Simulation summary

r2SCAN+rVV10 predicts that tetragonal Cu2WS4(001) grown on trigonal Er2O2Se(01-11) has a work of separation per unit area of 0.40 J m-2, a shortest film–substrate distance of 3.16 Å and a dipole-induced potential shift at the interface of -0.26 eV.

r2SCAN+rVV10 predicts that tetragonal ZnGeP2(110) grown on tetragonal CuAlSe2(110) has a work of separation per unit interface area of 1.58 J m-2, a shortest cross-interface distance d_min of 2.21 Å and a dipole-induced energy shift at the interface of 0.09 eV.

r2SCAN+rVV10 gives orthorhombic ZrSi(111) grown on tetragonal MoSi2(101) a work of separation per unit area of 2.78 J m-2, a shortest film–substrate distance of 2.26 Å and an interfacial contact potential of -0.95 eV.

r2SCAN+rVV10 gives trigonal Sb2Te(0001) grown on fcc Rh(110) a work of separation per unit area of 2.82 J m-2, a shortest film–substrate distance of 2.59 Å and an interfacial contact potential of -0.140 eV.

r2SCAN+rVV10 predicts that Ccce AuSn4(001) on R-3m CdCl2(0001) (remark: this method failed a lab check: work of separation) has a work of separation per unit area of 0.20 J m-2.

r2SCAN+rVV10 gives Ia-3 Mg3P2(100) on Pnma BiCuS2(001) a work of separation per unit area of 0.876 J m-2, a shortest film–substrate distance of 2.13 Å and a dipole-induced potential shift at the interface of -0.407 eV.

r2SCAN+rVV10 gives R-3m KHoS2(10-11) on Fd-3m Si(100) a work of separation per unit area of 1.05 J m-2, a shortest film–substrate distance of 2.21 Å and a dipole-induced potential shift at the interface of -2.15 eV.

r2SCAN+rVV10 gives monoclinic NbAs2(001) grown on trigonal AgScSe2(10-10) (remark: this method failed a lab check: work of separation) a work of separation per unit area of 1.72 J m-2.

r2SCAN+rVV10 gives fcc Al(100) grown on cubic TiC(100) a work of separation per unit area of 2.28 J m-2, a shortest film–substrate distance of 2.01 Å and an interfacial contact potential of -0.399 eV.

r2SCAN+rVV10 gives orthorhombic BaSiN2(010) grown on orthorhombic BaTiO3(010) a work of separation per unit area of 0.551 J m-2, a shortest film–substrate distance of 2.68 Å and a dipole-induced potential shift at the interface of -1.53 eV.

r2SCAN+rVV10 predicts that rhombohedral CdCN2(11-20) grown on orthorhombic AlInN2(100) [wurtzite (11-20)] has a work of separation per unit area of 1.52 J m-2, a shortest film–substrate distance of 2.05 Å and a dipole-induced potential shift at the interface of -2.06 eV.

r2SCAN+rVV10 predicts that orthorhombic RuP2(101) grown on SnSe(010) [Cmcm] has a work of separation per unit area of 1.33 J m-2, a shortest film–substrate distance of 2.66 Å and a dipole-induced potential shift at the interface of 0.76 eV.

r2SCAN+rVV10 predicts that orthorhombic FeP2(101) grown on orthorhombic RuP2(101) has a work of separation per unit area of 3.82 J m-2, a shortest film–substrate distance of 2.27 Å and a dipole-induced potential shift at the interface of -0.112 eV.

r2SCAN+rVV10 predicts that tetragonal GeO2(100) grown on orthorhombic GeS(100) has a work of separation per unit area of 0.316 J m-2, a shortest film–substrate distance of 2.98 Å and a dipole-induced potential shift at the interface of 0.755 eV.

r2SCAN+rVV10 predicts that cementite-type Cr3C(010) grown on rhombohedral PdCoO2(01-12) has a work of separation per unit area of 4.06 J m-2, a shortest film–substrate distance of 1.87 Å and an interfacial contact potential of -0.66 eV.

r2SCAN+rVV10 gives Pm-3m ThRh3(100) on Pnma SrNbO3(010) a work of separation per unit area of 3.54 J m-2, a shortest film–substrate distance of 2.18 Å and an interfacial contact potential of 2.90 eV.

r2SCAN+rVV10 predicts that rock-salt LiF(100) grown on tetragonal Ba2CaWO6(110) has a work of separation per unit area of 0.553 J m-2, a shortest film–substrate distance of 1.88 Å and a dipole-induced potential shift at the interface of 0.636 eV.

r2SCAN+rVV10 predicts that tetragonal MnGa(001) grown on perovskite YScO3(100) (remark: this method failed a lab check: work of separation) has a work of separation per unit area of 1.76 J m-2.

r2SCAN+rVV10 predicts that cubic C(100) grown on orthorhombic SrCO3(101) has a work of separation per unit area of 0.345 J m-2, a shortest film–substrate distance of 2.84 Å and a dipole-induced potential shift at the interface of 0.174 eV.

r2SCAN+rVV10 predicts that cubic BaZrO3(110) grown on perovskite LaLuO3(001) has a work of separation per unit area of 2.99 J m-2, a shortest film–substrate distance of 2.11 Å and a dipole-induced potential shift at the interface of 0.576 eV.

r2SCAN+rVV10 predicts that Cu(001) on Ta2C(01−11) (anti-CdI2 structure) has an interface separation energy of 3.41 J m-2, a work of adhesion (lesser of the work of separation and twice the metal surface energy) of 3.41 J m-2, a contact angle θ of 46 deg and a film–substrate separation of 1.99 Å.

r2SCAN+rVV10 predicts that hexagonal MgB2(0001) grown on fcc Pt(111) has a work of separation per unit area of 4.55 J m-2, a shortest film–substrate distance of 2.09 Å and an interfacial contact potential of -0.124 eV.

r2SCAN+rVV10 gives cubic YbHg(100) grown on ferroelectric orthorhombic ZrO2(100) (remark: this method failed a lab check: work of separation) a work of separation per unit area of 2.44 J m-2.

r2SCAN+rVV10 predicts that cubic RbCaF3(100) grown on hexagonal CdSe(10-10) has a work of separation per unit area of 0.457 J m-2, a shortest film–substrate distance of 2.30 Å and a dipole-induced potential shift at the interface of -1.16 eV.